DFT results

- CdPd6Ta (P4/mmm): r2SCAN total magnetic moment 0.00 μB per formula unit
- BY (R-3m): r2SCAN net moment 0.00 μB/formula unit